Simulation summary

HSE06 gives the NaLiZnTe2(11-20) surface (P3m1) (13.3 Å thin film) a surface ionization energy of 5.37 eV.
HSE06 gives the La2HfO5(210) surface (Pnma) (top layer 3 O, then 2 O, from the bulk band edges) a surface ionization energy of 6.83 eV.